KTl2Pa3S8 (space group R3m) was studied in r²SCAN+rVV10, where its nearest neighbours (Pa–S) equals 2.67 Å, its nearest neighbours (Tl–S) equals 2.94 Å and its nearest neighbours (K–S) equals 3.05 Å.
Within DFT-r2SCAN, La3Co3Sb (space group P21/m) is found to have a nearest neighbours (Co–Co) of 2.24 Å, a nearest neighbours (La–Co) of 2.78 Å and a nearest neighbours (La–Sb) of 3.38 Å.
Within DFT-r2SCAN, Ba8PdIn2 (space group C2/m) is found to have a nearest neighbours (Ba–Pd) of 3.36 Å and a nearest neighbours (Ba–In) of 3.58 Å.
Ca7In2Ga (space group C2/c) was studied in DFT-r2SCAN, where its nearest neighbours (Ca–Ga) equals 3.13 Å and its nearest neighbours (Ca–In) equals 3.25 Å.
Within r²SCAN+rVV10, CsRbAgCl3 (space group P21/m) is found to have a nearest neighbours (Ag–Cl) of 2.52 Å, a nearest neighbours (Rb–Cl) of 3.18 Å and a nearest neighbours (Cs–Cl) of 3.36 Å.
Within DFT-r2SCAN, CoAl2 (space group P4/mmm) is found to have a nearest neighbours (Co–Al) of 2.43 Å.
Within DFT-r2SCAN, Na3OsH7 (space group P42/mnm) is found to have a nearest neighbours (Os–H) of 1.65 Å and a nearest neighbours (Na–H) of 2.18 Å.
Sr2AgAuSb2 (space group P-6m2) was studied in r²SCAN+rVV10, where its nearest neighbours (Ag–Sb) equals 2.73 Å, its nearest neighbours (Au–Sb) equals 2.73 Å and its nearest neighbours (Sr–Au) equals 3.47 Å.
YMnRuGe2 (space group I-4m2) was studied in DFT-r2SCAN, where its nearest neighbours (Mn–Ge) equals 2.46 Å, its nearest neighbours (Ru–Ge) equals 2.46 Å and its nearest neighbours (Y–Ge) equals 3.11 Å.
ScRh5 (space group Cmmm) was studied in DFT-r2SCAN, where its nearest neighbours (Rh–Rh) equals 2.67 Å and its nearest neighbours (Sc–Rh) equals 2.71 Å.
Within DFT-r2SCAN, Na6Hf2O7 (space group P-1) is found to have a nearest neighbours (Hf–O) of 2.00 Å and a nearest neighbours (Na–O) of 2.21 Å.
Within DFT-r2SCAN, ordered TaW0.8Mo0.2 (space group P4/mmm) is found to have a nearest neighbours (Ta–Mo) of 2.79 Å and a nearest neighbours (Ta–W) of 2.79 Å.